Crystal  Symmetry  expt.  Method  Result
Co$_{2}$Cs$_{3}$O$_{5}$  P1, No. 1  -  r²SCAN+U  theoretical density 4.97 g/cm^3; energy above the lowest-energy combination of other phases 42 meV per atom
L12 Pd$_{3}$Fe  -  -  r2SCAN meta-GGA  theoretical density 10.83 g/cm^3; crystal binding energy relative to isolated atoms 4.40 eV per atom; electronic DOS g(E$_{F}$) 0.46 per eV per atom
CdAgCsSe$_{2}$  P2$_{1}$/c, No. 14  -  r²SCAN+rVV10  theoretical density 6.03 g/cm^3; energy above the lowest-energy combination of other phases 28 meV per atom; crystal binding energy relative to isolated atoms 2.95 eV per atom
Al$_{4}$Ni$_{4}$La$_{8}$I$_{3}$  P$\bar{6}$m2, No. 187  -  DFT (PBE)  theoretical density 5.20 g/cm^3; energy above the lowest-energy combination of other phases 47 meV per atom; crystal binding energy relative to isolated atoms 4.36 eV per atom; electronic DOS g(E$_{F}$) 0.71 per eV per atom
PaPtSi  P-6m2  -  r2SCAN meta-GGA  theoretical density 12.91 g/cm^3; energy above the lowest-energy combination of other phases 6 meV per atom; crystal binding energy relative to isolated atoms 6.59 eV per atom; electronic DOS g(E$_{F}$) 0.95 per eV per atom
ε-Bi$_{2}$O$_{3}$  Pccn, No. 56  Bi2O3 (P21/c): cohesive energy 1735.6 kJ/mol (298 K, standard enthalpy of atomisation); Bi2O3 (bismite, P21/c): density 9 g/cm³  r2SCAN meta-GGA  theoretical density 8.51 g/cm^3; energy above the lowest-energy combination of other phases -48 meV per atom; crystal binding energy relative to isolated atoms 3.90 eV per atom
InTi$_{4}$B$_{2}$C$_{2}$  R3m, No. 160  -  r2SCAN meta-GGA  theoretical density 5.54 g/cm^3; crystal binding energy relative to isolated atoms 6.35 eV per atom; electronic DOS g(E$_{F}$) 0.191 per eV per atom
TiMnCl$_{5}$  C2/m, No. 12  -  r²SCAN+U  theoretical density 2.63 g/cm^3; energy above the lowest-energy combination of other phases 7 meV per atom
Co$_{5}$Ca$_{3}$O$_{10}$  C2/m, No. 12  -  r²SCAN+U  theoretical density 4.95 g/cm^3; energy above the lowest-energy combination of other phases 110 meV per atom
CuLi$_{3}$C$_{6}$  C2/m, No. 12  -  DFT (PBE)  theoretical density 2.61 g/cm^3; energy above the lowest-energy combination of other phases 65 meV per atom; crystal binding energy relative to isolated atoms 5.50 eV per atom; electronic DOS g(E$_{F}$) 0.24 per eV per atom
EuSO$_{3}$  P2$_{1}$/m, No. 11  -  r²SCAN+rVV10  theoretical density 5.66 g/cm^3; energy above the lowest-energy combination of other phases 80 meV per atom; crystal binding energy relative to isolated atoms 5.16 eV per atom
CrMnO$_{3}$  Cc, No. 9  -  r2SCAN meta-GGA  theoretical density 5.23 g/cm^3; crystal binding energy relative to isolated atoms 5.27 eV per atom